Computed values

## SnNbS2 (tin niobium sulfide) (P63/mmc)
r2SCAN, harmonic, at constant volume results
harmonic heat capacity at 298 K by r2SCAN: 89.2 J/(mol K)

## Y4Zn3In (R-3m)
r2SCAN, harmonic, at constant volume results
harmonic heat capacity at 298 K by r2SCAN: 194.4 J/(mol K)

## Zn2Al2S5 (zinc aluminum sulfide) (C2)
r2SCAN, harmonic, at constant volume results
harmonic heat capacity at 298 K by r2SCAN: 193.5 J/(mol K)

## Ag16BiGa8Al7Te32 (I-4)
r2SCAN+rVV10, harmonic, at constant volume results
harmonic heat capacity at 298 K by r2SCAN: 1530 J/(mol K)

## Sc8Ti10N21 (scandium titanium nitride) (C2/m)
r2SCAN, harmonic, at constant volume results
harmonic heat capacity at 298 K by r2SCAN: 714 J/(mol K)

## ordered Cd0.75Zn0.25Te (P-43m)
r2SCAN+rVV10, harmonic, at constant volume results
harmonic heat capacity at 298 K by r2SCAN: 48.6 J/(mol K)

## BeSiAsP (Cc)
r2SCAN, harmonic, at constant volume results
harmonic heat capacity at 298 K by r2SCAN: 78.0 J/(mol K)

## Hf3CdB4 (hafnium cadmium boride) (P-6m2)
r2SCAN, harmonic, at constant volume results
harmonic heat capacity at 298 K by r2SCAN: 145.6 J/(mol K)

## YCuTe2 (yttrium copper telluride) (P2/m)
r2SCAN, harmonic, at constant volume results
harmonic heat capacity at 298 K by r2SCAN: 97.2 J/(mol K)

## Cr3Al2Ge4 (Fdd2)
r2SCAN, harmonic, at constant volume results
harmonic heat capacity at 298 K by r2SCAN: 206.1 J/(mol K)

## Nb2V5MnSiB4 (P4/mcc)
r2SCAN, harmonic, at constant volume results
harmonic heat capacity at 298 K by r2SCAN: 246 J/(mol K)

## Ca3GeN (Pm-3m)
r2SCAN, harmonic, at constant volume results
harmonic heat capacity at 298 K by r2SCAN: 113.5 J/(mol K)